crystal  symmetry  system  theory  remark  result
LiSrN  #62  -  DFT (r2SCAN)  -  average partial charge on lithium by Bader partitioning 0.84 e; average partial charge on strontium by Bader partitioning 1.34 e; average partial charge on nitrogen by Bader partitioning -2.19 e
YMg₂Bi₂  #164  -  r²SCAN+rVV10  -  Fermi-level DOS including spin-orbit effects 0.44 per eV per atom
B substituting for Si at the NiSi₂(110)/Si(110) interface  -  areal density 1.59 × 10¹⁴ cm⁻²  hybrid DFT (HSE06)  a nearly equal site gives another shift; an idealized interface; the same calculation in r2SCAN failed its lab check  electron Schottky barrier height shift, doped minus undoped 0.43 eV
Zr₅Sn₂Si₂  #64  -  DFT (r2SCAN)  -  Fermi-level density of states 0.59 per eV per atom